Calculated properties

BaCaPtGa in Amm2 | r2SCAN (remark: metallic, and in good metals electrons carry most of the heat) | Pugh ratio (K/G): 1.75 | P-wave velocity V_P: 2.80 km s⁻¹ | transverse sound velocity: 1.59 km s⁻¹ | mean sound speed: 1.77 km s⁻¹ | T_Debye: 169 K | κ_ph,min: 0.34 W/(m·K)
trigonal Hf1 O8 P2 Sr1 in P-3, No. 147 | r2SCAN | Pugh ratio (K/G): 1.13 | P-wave velocity V_P: 4.20 km s⁻¹ | transverse sound velocity: 2.68 km s⁻¹ | mean sound speed: 2.94 km s⁻¹ | T_Debye: 366 K | κ_ph,min: 0.93 W/(m·K)
La2AgAu in Pmc21 | r2SCAN (remark: metallic, and in good metals electrons carry most of the heat) | Pugh ratio (K/G): 3.69 | P-wave velocity V_P: 3.13 km s⁻¹ | transverse sound velocity: 1.40 km s⁻¹ | mean sound speed: 1.58 km s⁻¹ | T_Debye: 155 K | κ_ph,min: 0.36 W/(m·K)
trigonal neodymium oxyselenide in P-3m1, No. 164 | r2SCAN | Pugh ratio (K/G): 1.87 | P-wave velocity V_P: 5.22 km s⁻¹ | transverse sound velocity: 2.91 km s⁻¹ | mean sound speed: 3.24 km s⁻¹ | T_Debye: 358 K | κ_ph,min: 0.85 W/(m·K)
tetragonal Ag1 Mg4 Sr5 in P4/mmm, No. 123 | r2SCAN (remark: metallic, and in good metals electrons carry most of the heat) | Pugh ratio (K/G): 1.88 | P-wave velocity V_P: 3.52 km s⁻¹ | transverse sound velocity: 1.97 km s⁻¹ | mean sound speed: 2.19 km s⁻¹ | T_Debye: 199 K | κ_ph,min: 0.39 W/(m·K)
tetragonal Fe2 Ir1 Pt1 in I4/mmm, No. 139 | r2SCAN (remark: metallic, and in good metals electrons carry most of the heat) | Pugh ratio (K/G): 2.14 | P-wave velocity V_P: 5.00 km s⁻¹ | transverse sound velocity: 2.68 km s⁻¹ | mean sound speed: 3.00 km s⁻¹ | T_Debye: 374 K | κ_ph,min: 1.0 W/(m·K)
orthorhombic Rh1 Sc1 Y1 in Pnma, No. 62 | r2SCAN (remark: metallic, and in good metals electrons carry most of the heat) | Pugh ratio (K/G): 5.00 | P-wave velocity V_P: 4.17 km s⁻¹ | transverse sound velocity: 1.66 km s⁻¹ | mean sound speed: 1.88 km s⁻¹ | T_Debye: 199 K | κ_ph,min: 0.53 W/(m·K)
tetragonal Nb2 Pt1 V1 in P42/mmc, No. 131 | r2SCAN (remark: metallic, and in good metals electrons carry most of the heat) | Pugh ratio (K/G): 2.04 | P-wave velocity V_P: 5.52 km s⁻¹ | transverse sound velocity: 3.00 km s⁻¹ | mean sound speed: 3.35 km s⁻¹ | T_Debye: 393 K | κ_ph,min: 0.99 W/(m·K)